First-principles data

Within DFT (PBEsol), TiMo3W2PtAl (space group Pm) is found to have a cell volume per atom of 15 Å³ per atom.

FrK2Ag3P2 (space group R-3m) was studied in r2SCAN+rVV10, where its cell volume per atom equals 27 Å³ per atom.

Within DFT (r2SCAN), CuGa3P2Se2 (space group P-4m2) is found to have a cell volume per atom of 21 Å³ per atom.

Within DFT (r2SCAN), Zr3Pt5 (space group P4/mmm) is found to have a cell volume per atom of 18 Å³ per atom.

CsRb2CuO2 (space group I4/mmm) was studied in r2SCAN+rVV10, where its cell volume per atom equals 25 Å³ per atom.

Within DFT (PBEsol), YInIr2O7 (space group Imma) is found to have a cell volume per atom of 12 Å³ per atom.

ZrAt2 (space group P6_3/mmc) was studied in HSE06+D3, where its cell volume per atom equals 31 Å³ per atom.

Within MACE-MPA-0 (machine-learned potential), Cu2HgO3 (space group C2/m) is found to have a cell volume per atom of 12 Å³ per atom.